1. Fr₃Mn₂Br₈ [R3̄m]: DFT-HSE06 largest sphere-integrated Mn moment magnitude 4.25 μ_B
2. ZrV₂Se₄ [Cm]: DFT-r2SCAN square root of the a-axis mean-square displacement of Zr at 298 K 0.081 angstrom, rms displacement u_rms of Zr along [010] at T = 298 K 0.076 angstrom, rms thermal displacement of Zr atoms parallel to c at 298 K 0.086 angstrom, square root of the a-axis mean-square displacement of V at 298 K 0.084 angstrom, rms displacement u_rms of V along [010] at T = 298 K 0.090 angstrom, rms thermal displacement of V atoms parallel to c at 298 K 0.085 angstrom
3. ScGaAl₂O₆ [C2/c], holes: HSE06 + SOC largest ratio of power factor to scattering time at 300 K 16 ×10¹⁰ W/(m K² s), largest ratio of power factor to scattering time at 600 K 31 ×10¹⁰ W/(m K² s), largest ratio of power factor to scattering time at 900 K 34 ×10¹⁰ W/(m K² s)
4. BiSn4Te2Se [P2/m]: r2SCAN+rVV10 volume per atom 30 Å³/atom
5. YNb2Ga2 [I4/mmm]: DFT-r2SCAN intensity reflection coefficient at 450 nm 53 %, intensity reflection coefficient at 550 nm 50 %, intensity reflection coefficient at 633 nm 42 %, intensity reflection coefficient at 650 nm 41 %
6. Ca₃GaSb₃ [Pnma]: r2SCAN+rVV10 calculated E_gap 0.0 eV
7. Cu3Si [C2/m]: r2SCAN+rVV10 density of states within about 0.4 eV of the Fermi energy 0.288 states/eV per atom
8. Y₅Ru₄Rh [P4/mmm]: DFT-r2SCAN calculated E_gap 0.0 eV
9. NbVFe [Imma]: DFT-PBEsol softest optical mode frequency at q = 0 (negative if unstable) 111.5 cm⁻¹
10. NiPd₃ [P4/nmm]: DFT-r2SCAN density 11.28 g/cm3, energy of cohesion 4.23 eV atom⁻¹, D(E_F) 1.052 per eV per atom
11. C₅H₉Cl₄FeN₂ [P2₁]: r2SCAN+rVV10 average Bader volume of N 11.1 Å^3, average Bader volume of H 6.2 Å^3, average Bader volume of Fe 11.1 Å^3, average Bader volume of C 9.9 Å^3, average Bader volume of Cl 33.3 Å^3
12. Hf₄C₃N [Pm3̄m]: DFT-r2SCAN Im ε_inter at ħω = 0.5 eV 18, Im ε_inter at ħω = 0.75 eV 17, Im ε_inter at ħω = 1 eV 11, Im ε_inter at ħω = 1.25 eV 7.6, Im ε_inter at ħω = 1.5 eV 7.6, Im ε_inter at ħω = 2 eV 8.4